Compound & Space group & Method & Remark & Result \\
\hline
bcc molybdenum & - & PBE & - & unit cell volume (2 atoms) 31.50 Å³ \\
WMoNSi & Pmm2 & r²SCAN+SOC & - & unit cell volume 51.06 Å³; number of atoms in the cell 4 \\
tetragonal SrTlIn$_3$ & I$\bar{4}$m2 & r²SCAN & - & unit cell volume (10 atoms) 300.6 Å³ \\
monoclinic SnHfO$_3$ & P2$_1$/m & PBEsol & - & unit cell volume 141.3 Å³; number of atoms in the cell 10 \\
cubic MgPb$_3$Se$_4$ & Pm$\bar{3}$m & PBEsol & - & unit cell volume 214.1 Å³; number of atoms in the cell 8 \\
GaInO3 & R3m & RPBE & doubtful: it relaxed to a cell whose proportions differ from the given one's by over 8% & unit cell volume (hexagonal axes) 205.6 Å³; number of atoms in the cell 15 \\
tetragonal Ca$_3$Pd$_2$ & P4/mbm & PBEsol & - & unit cell volume (Z = 2) 243.6 Å³; volume per atom 24.36 Å³ \\
TaSeS & P3m1 & r²SCAN+D4 & - & unit cell volume 127.9 Å³; number of atoms in the cell 6 \\
hexagonal Al$_2$SeS & P$\bar{6}$m2 & PBEsol+D3(BJ) & - & unit cell volume 175.3 Å³; number of formula units Z 2; volume per atom 21.91 Å³ \\
orthorhombic K$_2$O$_3$(ClO$_4$) & Pmn2$_1$ & PBEsol & - & unit cell volume (Z = 2) 342.6 Å³; volume per atom 17.13 Å³ \\
alpha-aluminium fluoride & - & r²SCAN & - & unit cell volume (hexagonal axes, Z = 6) 257.8 Å³ \\
InTe & Fmm2 & vdW-DF-C09 & - & unit cell volume (16 atoms) 567.3 Å³; volume per atom 35.46 Å³ \\
Ti4TaC4 & C2/m & r²SCAN & - & unit cell volume (Z = 2) 207.4 Å³ \\
antiperovskite Co$_3$InN & - & r²SCAN+rVV10 & - & unit cell volume (Z = 1) 55.22 Å³ \\
TaMnZnAl9 & P-6m2 & SevenNet-0 (machine-learned potential) & - & unit cell volume (Z = 1) 195.9 Å³ \\
tetragonal CaCu$_2$Si$_2$ & I4/mmm & PET-OMAD-S (machine-learned potential) & - & unit cell volume (Z = 2) 157.1 Å³; volume per atom 15.71 Å³ \\